We ran r²SCAN+U shifted to the HSE06 gap on VTiO₄ (Cmmm, No. 65) and found that its refractive index at long wavelengths is 2.50, its electronic permittivity is 6.26, its refractive index at 589 nm is 2.65, its birefringence at long wavelengths is 0.105, its birefringence at 589 nm is 0.116 and its onset of direct absorption at 1 per μm is 2.70 eV. We ran r²SCAN+rVV10 shifted to the HSE06 gap on Ag₅KCl₈ (P-1, No. 2) and found that its refractive index at long wavelengths is 4.14, its electronic permittivity is 17.1, its refractive index at 589 nm is 1.21, its birefringence at long wavelengths is 2.568, its birefringence at 589 nm is 1.345 and its onset of direct absorption at 1 per μm is 0.61 eV. We ran r²SCAN+rVV10 shifted to the HSE06 gap on BiZnSr₂P (P2₁/m, No. 11) and found that its refractive index at long wavelengths is 3.23, its electronic permittivity is 10.5, its refractive index at 589 nm is 4.05, its birefringence at long wavelengths is 0.769, its birefringence at 589 nm is 0.552 and its onset of direct absorption at 1 per μm is 0.95 eV. We ran r²SCAN shifted to the HSE06 gap on RbAgHfF6 (P-31c) and found that its refractive index at long wavelengths is 1.43, its electronic permittivity is 2.06, its refractive index at 589 nm is 1.44, its birefringence at long wavelengths is 0.015, its birefringence at 589 nm is 0.016 and its Abbe number is 80. When C₂₄H₃₂N₂O₄ (P-1, No. 2) is calculated with r²SCAN+rVV10 shifted to the HSE06 gap, the refractive index at long wavelengths is 1.88, the electronic permittivity is 3.54, the refractive index at 589 nm is 2.24, the birefringence at long wavelengths is 0.619, the birefringence at 589 nm is 1.392 and the onset of direct absorption at 1 per μm is 1.88 eV. We ran r²SCAN+rVV10 shifted to the HSE06 gap on RaPb2P2 (R-3m) and found that its refractive index at long wavelengths is 3.76, its electronic permittivity is 14.1, its refractive index at 589 nm is 4.45, its birefringence at long wavelengths is 0.218, its birefringence at 589 nm is 1.029 and its onset of direct absorption at 1 per μm is 0.91 eV. We ran r²SCAN shifted to the HSE06 gap on α-KAlN₄H₈ and found that its refractive index at long wavelengths is 1.56, its electronic permittivity is 2.44, its refractive index at 589 nm is 1.58, its birefringence at long wavelengths is 0.020, its birefringence at 589 nm is 0.026 and its Abbe number is 44. We ran r²SCAN shifted to the HSE06 gap + spin-orbit coupling on SrPb3Br8 (R-3m) and found that its refractive index at long wavelengths is 2.12, its electronic permittivity is 4.48, its refractive index at 589 nm is 2.23, its birefringence at long wavelengths is 0.103, its birefringence at 589 nm is 0.121 and its Abbe number is 12. When C₁₀H₁₃N₃O₆ (P1, No. 1) is calculated with r²SCAN+rVV10 shifted to the HSE06 gap, the refractive index at long wavelengths is 1.69, the electronic permittivity is 2.85, the refractive index at 589 nm is 1.72, the birefringence at long wavelengths is 0.278, the birefringence at 589 nm is 0.308 and the Abbe number is 31. When TlCr4VS8 (Cm) is calculated with r²SCAN shifted to the HSE06 gap, the refractive index at long wavelengths is 2.96, the electronic permittivity is 8.74, the refractive index at 589 nm is 3.24, the birefringence at long wavelengths is 0.244, the birefringence at 589 nm is 0.459 and the onset of direct absorption at 1 per μm is 2.03 eV. We ran r²SCAN+rVV10 shifted to the HSE06 gap on C₁₂H₈CuN₈NiO₄ (C2/c, No. 15) and found that its refractive index at long wavelengths is 1.72, its electronic permittivity is 2.95, its refractive index at 589 nm is 1.76, its birefringence at long wavelengths is 0.338, its birefringence at 589 nm is 0.379 and its Abbe number is 22. When TlNbO4 (P2/c) is calculated with r²SCAN shifted to the HSE06 gap, the refractive index at long wavelengths is 2.31, the electronic permittivity is 5.33, the refractive index at 589 nm is 2.41, the birefringence at long wavelengths is 0.143, the birefringence at 589 nm is 0.171 and the Abbe number is 17. When FeH₁₀C₈O₁₂ (P-1, No. 2) is calculated with r²SCAN+U+rVV10 shifted to the HSE06 gap, the refractive index at long wavelengths is 1.84, the electronic permittivity is 3.37, the refractive index at 589 nm is 1.92, the birefringence at long wavelengths is 0.546, the birefringence at 589 nm is 0.664 and the Abbe number is 11. We ran r²SCAN shifted to the HSE06 gap on WYB₄ (Pbam, No. 55) and found that its refractive index at long wavelengths is 5.32, its electronic permittivity is 28.3, its refractive index at 589 nm is 3.78, its birefringence at long wavelengths is 0.413, its birefringence at 589 nm is 0.541 and its onset of direct absorption at 1 per μm is 0.59 eV. When KMnF₄·H₂O (C2/c, No. 15) is calculated with r²SCAN+U shifted to the HSE06 gap, the refractive index at long wavelengths is 1.49, the electronic permittivity is 2.23, the refractive index at 589 nm is 1.51, the birefringence at long wavelengths is 0.073, the birefringence at 589 nm is 0.077 and the Abbe number is 52. We ran r²SCAN+rVV10 shifted to the HSE06 gap on ordered LiAlTe₁.₅Se₀.₅ (C2, No. 5) and found that its refractive index at long wavelengths is 2.36, its electronic permittivity is 5.58, its refractive index at 589 nm is 2.50, its birefringence at long wavelengths is 0.024, its birefringence at 589 nm is 0.036 and its Abbe number is 13. When ordered Rb₀.₅K₀.₅AlBr₄ (R-3, No. 148) is calculated with r²SCAN+rVV10 shifted to the HSE06 gap, the refractive index at long wavelengths is 1.71, the electronic permittivity is 2.91, the refractive index at 589 nm is 1.73, the birefringence at long wavelengths is 0.006, the birefringence at 589 nm is 0.007 and the Abbe number is 38. When ordered CsRbTe₀.₅Se₀.₅ (P4mm, No. 99) is calculated with r²SCAN+rVV10 shifted to the HSE06 gap, the refractive index at long wavelengths is 1.88, the electronic permittivity is 3.53, the refractive index at 589 nm is 1.99, the birefringence at long wavelengths is 0.009, the birefringence at 589 nm is 0.013 and the onset of direct absorption at 1 per μm is 3.07 eV. We ran r²SCAN+rVV10 shifted to the HSE06 gap on Sm₂PmK₃Se₆ (C2/m, No. 12) and found that its refractive index at long wavelengths is 2.29, its electronic permittivity is 5.26, its refractive index at 589 nm is 2.45, its birefringence at long wavelengths is 0.137, its birefringence at 589 nm is 0.191 and its Abbe number is 10. We ran r²SCAN shifted to the HSE06 gap on Ca3Fe3N5 (P-1) and found that its refractive index at long wavelengths is 2.82, its electronic permittivity is 7.95, its refractive index at 589 nm is 3.40, its birefringence at long wavelengths is 0.268, its birefringence at 589 nm is 0.457 and its onset of direct absorption at 1 per μm is 2.16 eV. When C₁₅H₂₂AlNO (P-1, No. 2) is calculated with r²SCAN+rVV10 shifted to the HSE06 gap, the refractive index at long wavelengths is 1.70, the electronic permittivity is 2.89, the refractive index at 589 nm is 1.74, the birefringence at long wavelengths is 0.309, the birefringence at 589 nm is 0.364 and the Abbe number is 22. We ran r²SCAN+rVV10 shifted to the HSE06 gap on AlNaCs₂Cl₆ (Fm-3m, No. 225) and found that its refractive index at long wavelengths is 1.71, its electronic permittivity is 2.92, its refractive index at 589 nm is 1.73, its Abbe number is 51, its onset of direct absorption at 1 per μm is 5.96 eV and its calculated onset above band gap is 0.38 eV. When Sr₃SbN (P6₃/mmc, No. 194) is calculated with r²SCAN+rVV10 shifted to the HSE06 gap, the refractive index at long wavelengths is 2.83, the electronic permittivity is 8.02, the refractive index at 589 nm is 3.35, the birefringence at long wavelengths is 0.153, the birefringence at 589 nm is 0.060 and the onset of direct absorption at 1 per μm is 1.57 eV. We ran r²SCAN shifted to the HSE06 gap + spin-orbit coupling on PbBaCl₄ (P4/mmm, No. 123) and found that its refractive index at long wavelengths is 1.91, its electronic permittivity is 3.67, its refractive index at 589 nm is 1.97, its birefringence at long wavelengths is 0.007, its birefringence at 589 nm is 0.009 and its Abbe number is 23.